Simulation summary

Within PET-OMat-S (machine-learned potential), Cu3TaS2Te2 in #35 is found to have a lowest optical phonon at the zone centre (negative if imaginary) of 68.32 cm⁻¹.
Y3Ni2Au in #123 was studied in HISS, where its lowest optical phonon at the zone centre (negative if imaginary) equals 46.05 cm⁻¹.
Zr3Ti3SiAs2 in P-62m was studied in DFT (PBEsol), where its lowest optical phonon at the zone centre (negative if imaginary) equals 145.1 cm⁻¹.
Within DFT (PBEsol), Ba2MgIn3 in #8 (-0.75% biaxial strain in the (001) plane) is found to have a lowest optical phonon at the zone centre (negative if imaginary) of 57.67 cm⁻¹.
Within r2SCAN meta-GGA, full-Heusler MnCo2Al (+1.2% biaxial strain in the (111) plane) is found to have a lowest optical phonon at the zone centre (negative if imaginary) of 232.6 cm⁻¹.
Within SevenNet-0 (machine-learned potential), Mg3Sc4Cu in P4/mmm (remark: doubtful: it relaxed to a cell whose proportions differ from the given one's by over 8%) is found to have a lowest optical phonon at the zone centre (negative if imaginary) of 59.30 cm⁻¹.
C2HgN2S2 in #12 was studied in DFT-LDA, where its lowest optical phonon at the zone centre (negative if imaginary) equals 25.42 cm⁻¹.
Within PET-MAD-S 1.6 (machine-learned potential), ScMgPd6 in #123 is found to have a lowest optical phonon at the zone centre (negative if imaginary) of 91.86 cm⁻¹.
B2Al4AsSb5 in #156 (+4.5% shear strain between [0001] and [1-100]) was studied in PET-OMAD-S (machine-learned potential), where its lowest optical phonon at the zone centre (negative if imaginary) equals 32.26 cm⁻¹.
Within PET-OMat-S (machine-learned potential), GeS2 in I-42d (+3% biaxial strain in the (001) plane) is found to have a lowest optical phonon at the zone centre (negative if imaginary) of 94.44 cm⁻¹.
NbW5V2 in #139 was studied in DFT (PBEsol), where its lowest optical phonon at the zone centre (negative if imaginary) equals 139.6 cm⁻¹, its resistivity from phonons at 300 K (in the basal plane) equals 4.220 μΩ cm, its resistivity from phonons at 300 K (along c) equals 4.213 μΩ cm, its electron-phonon coupling constant λ equals 0.208 and its electrons' mean free path at 300 K equals 19.69 nm.
diniobium carbide (Nb2C) in #164 (+2.4% biaxial strain in the (10-10) plane) was studied in HSE06 hybrid DFT, where its lowest optical phonon at the zone centre (negative if imaginary) equals 148.7 cm⁻¹.
Within PET-OMat-S (machine-learned potential), HgZn3S2Se2 in #25 is found to have a lowest optical phonon at the zone centre (negative if imaginary) of 29.86 cm⁻¹.
AlCu in #191 (+2.4% uniaxial strain along [1-100], other dimensions held) was studied in HSEsol, where its lowest optical phonon at the zone centre (negative if imaginary) equals 80.34 cm⁻¹.
Sc2AgIn in #123 (at 1 GPa) was studied in HSE06 hybrid DFT, where its lowest optical phonon at the zone centre (negative if imaginary) equals 94.60 cm⁻¹.
VPd2Au in #123 (+1.5% uniaxial strain along [100], other dimensions held) was studied in HSE06 hybrid DFT, where its lowest optical phonon at the zone centre (negative if imaginary) equals 70.89 cm⁻¹.